| Formula | Space group | Theory | Result |
|---|---|---|---|
| Li4ScSeBr5 | C2/m | r2SCAN | optical dielectric constant 3.99; frequency of the lowest-lying optical mode 61 cm^-1; highest zone-centre vibrational frequency including the LO shift 339 cm^-1; greatest of the three principal refractive indices 2.14; largest principal value of Z*(Sc) 5.71 e |
| monoclinic LiCuO₂ (lithium copper oxide) | C2/m | r2SCAN | optical dielectric constant 6.50; frequency of the lowest Γ-point optical mode 150 cm^-1; highest zone-centre vibrational frequency including the LO shift 727 cm^-1; mean polar phonon frequency 284 cm^-1 |
| monoclinic Sn₂Tc₆Sb₃As₉ | C2 | r2SCAN | optical dielectric constant 24.45 |
| orthorhombic AcTeBr | Pmmn | r2SCAN | optical dielectric constant 4.84 |